| compound | symmetry | theory | mixing energy relative to Sn₂Ge₂SeTe₃ and Sn₂Pb₂SeTe₃ in the R3m structure [meV/atom] |
|---|---|---|---|
| Sn₂PbGeSeTe₃ | Pm | PBEsol | 16.22 |